Calculated properties

According to vdW-DF2, La3MgO (Pm-3m, No. 221) has a conventional cell volume of 143.9 Å³ and a number of atoms in the cell of 5.
At the r2SCAN+rVV10 level, Se5Ta2 (Pm, No. 6) shows a unit cell volume (28 atoms) of 672.3 Å³.
According to GGA-PBE, BGaPSb (Pmm2, No. 25) has a conventional cell volume (Z = 1) of 77.73 Å³.
At the r2SCAN+rVV10 level, Ag7Pt (C2/m, No. 12) shows a unit cell volume of 265.9 Å³ and a number of atoms in the cell of 16.
At the r²SCAN level, Na3H2At (I4/mmm) shows a unit cell volume of 253.4 Å³ and a number of atoms in the cell of 12.
According to r²SCAN, In2NP (P-4m2, No. 115) has a volume of the conventional unit cell of 80.92 Å³, a number of atoms in the cell of 4 and a volume per atom of 20.23 Å³.
At the HSE level, AsS5W (C2/c, No. 15) shows a volume of the conventional unit cell (28 atoms) of 630.9 Å³ and a volume per atom of 22.53 Å³.
At the GGA-PBE level, AlPt2Tm (Fm-3m, No. 225) shows a unit-cell volume of 283.4 Å³, a number of atoms in the cell of 16 and a volume per atom of 17.71 Å³.